{"compound": "TiTa₂VC₄", "space_group": "R3m, rhombohedral", "method": "DFT (PBEsol)", "volume of the conventional unit cell (hexagonal axes) [Å³]": 244.3, "number of formula units Z": 3}
{"compound": "Zr₄PtAl", "space_group": "I422, tetragonal", "method": "DFT (r2SCAN)", "unit cell volume [Å³]": 245.8, "number of formula units Z": 2}
{"compound": "PdAuNiIn", "space_group": "Pmmm, orthorhombic", "method": "DFT (PBEsol)", "cell volume V [Å³]": 61.05, "number of formula units Z": 1, "volume per atom [Å³]": 15.26}
{"compound": "FeNbS₂Se₂", "space_group": "P-6m2, hexagonal", "method": "rVV10", "cell volume [Å³]": 118.5, "number of atoms in the cell": 6}
{"compound": "CsNaCd2P2", "space_group": "P4mm", "method": "hybrid DFT (HSE06)", "cell volume [Å³]": 168.9, "number of atoms in the cell": 6}
{"compound": "KNiO₆I", "space_group": "P312, trigonal", "method": "hybrid DFT (HSE06)", "conventional cell volume [Å³]": 129.0, "number of formula units Z": 1}
{"compound": "HfMoN₂", "space_group": "P-6m2, hexagonal", "method": "MACE-MPA-0 (machine-learned potential)", "volume of the unit cell (4 atoms) [Å³]": 44.14, "volume per atom [Å³]": 11.03}
{"compound": "NiAs-type chromium(II) selenide", "method": "DFT (PBE)", "remark": "not the ground state", "volume of the unit cell (Z = 2) [Å³]": 75.28, "volume per atom [Å³]": 18.82}
{"compound": "Y₂CoNiAl₄", "space_group": "Amm2, orthorhombic", "method": "DFT (r2SCAN)", "cell volume [Å³]": 283.2, "number of atoms in the cell": 16, "volume per atom [Å³]": 17.70}
{"compound": "Li₃Mn₃Ti₂O₁₀", "space_group": "P-1, triclinic", "method": "r2SCAN+U", "unit cell volume (18 atoms) [Å³]": 185.6}
{"compound": "HfCo₂Ag", "space_group": "P4/mmm, tetragonal", "method": "DFT (r2SCAN)", "volume of the conventional unit cell (Z = 1) [Å³]": 56.54, "volume per atom [Å³]": 14.14}
{"compound": "Ca2Ni2O5", "space_group": "P4/mmm", "method": "HSEsol", "volume of the unit cell (9 atoms) [Å³]": 95.40}